Simulation summary

According to r²SCAN, CaYIn intermetallic (P6_3/mmc) has an E_hull of 0.0 meV atom⁻¹, a cohesion energy of 3.38 eV per atom, an electronic density of states at the Fermi level N(EF) of 0.15 per eV per atom, a bare electronic specific heat coefficient γ of 1.05 mJ/(mol K²) and a volumetric mass density of 4.63 g/cc.

According to r2SCAN+rVV10, SCl2 (P2_12_12_1) has an entropy of lattice vibrations at 50 K of 19.5 J/(mol K), an entropy of lattice vibrations at 100 K of 47.1 J/(mol K), an entropy of lattice vibrations at 200 K of 85.2 J/(mol K), an entropy of lattice vibrations at 298 K of 111.0 J/(mol K), an entropy of lattice vibrations at 600 K of 160.5 J/(mol K) and an entropy of lattice vibrations at 1000 K of 198.0 J/(mol K).

According to PBEsol+DMFT, a (001)-oriented slab of NiAu intermetallic (thickness t ≈ 14 Å) has an electronic specific-heat coefficient γ of 19.760 mJ/(mol K²).

According to r²SCAN, LiPa2Pt3 intermetallic (C2/m) has an E_hull of 0.0 meV atom⁻¹, a cohesion energy of 6.20 eV per atom, an electronic density of states at the Fermi level N(EF) of 0.88 per eV per atom, a bare electronic specific heat coefficient γ of 12.48 mJ/(mol K²), a volumetric mass density of 15.02 g/cc and a SOC-corrected formation energy of -0.996 eV per atom.

At the r²SCAN level, Ca3LaP3 (calcium lanthanum phosphide) (P2_13) shows an entropy of lattice vibrations at 50 K of 18.2 J/(mol K), an entropy of lattice vibrations at 100 K of 67.9 J/(mol K), an entropy of lattice vibrations at 200 K of 157.5 J/(mol K), an entropy of lattice vibrations at 298 K of 220.5 J/(mol K), an entropy of lattice vibrations at 600 K of 338.1 J/(mol K) and an entropy of lattice vibrations at 1000 K of 426.3 J/(mol K).

According to r2SCAN+U, Ba2FeScO5 (P21/m) has an entropy of lattice vibrations at 50 K of 19.8 J/(mol K), an entropy of lattice vibrations at 100 K of 67.5 J/(mol K), an entropy of lattice vibrations at 200 K of 156.6 J/(mol K), an entropy of lattice vibrations at 298 K of 225.9 J/(mol K), an entropy of lattice vibrations at 600 K of 367.2 J/(mol K) and an entropy of lattice vibrations at 1000 K of 477.9 J/(mol K).

At the PBEsol+DMFT level, TiN (titanium nitride) (P6_3/mmc) shows an electronic specific-heat coefficient γ of 2.880 mJ/(mol K²). Experimentally, TiN (B1, Fm-3m) has a Sommerfeld coefficient of 3.3 mJ/(mol K²) (low-temperature specific heat).

At the r²SCAN level, CaNi3Cu2 intermetallic (P6/mmm) shows an E_hull of 11 meV atom⁻¹, a cohesion energy of 4.06 eV per atom, an electronic density of states at the Fermi level N(EF) of 0.71 per eV per atom, a bare electronic specific heat coefficient γ of 10.08 mJ/(mol K²) and a volumetric mass density of 6.90 g/cc.

At the r²SCAN level, Zr2Al3 intermetallic (P4/m) shows an E_hull of 61 meV atom⁻¹, a cohesion energy of 4.95 eV per atom, an electronic density of states at the Fermi level N(EF) of 0.50 per eV per atom, a bare electronic specific heat coefficient γ of 5.90 mJ/(mol K²) and a volumetric mass density of 4.71 g/cc. In experiments on Zr2Al3 (Fdd2), the density is 4.7 g/cm³ (X-ray density).

According to PBEsol+DMFT, the (101) face of Cu2SiSe4 (I-42m) (4.7 Å thick film) has an electronic specific-heat coefficient γ of 20.629 mJ/(mol K²).

At the r2SCAN, quasi-harmonic to first order, at constant pressure, with the electrons' part, if any level, Zr3Mn2Ga6 intermetallic (Pmmn) shows a CP (r²SCAN, T = 300 K) of 267 J/(mol K).

At the r²SCAN level, YNi2Sn2 intermetallic (I4/mmm) shows an E_hull of 77 meV atom⁻¹, a cohesion energy of 4.43 eV per atom, an electronic density of states at the Fermi level N(EF) of 0.63 per eV per atom, a bare electronic specific heat coefficient γ of 7.45 mJ/(mol K²), a volumetric mass density of 7.54 g/cc and a SOC-corrected formation energy of -0.440 eV per atom.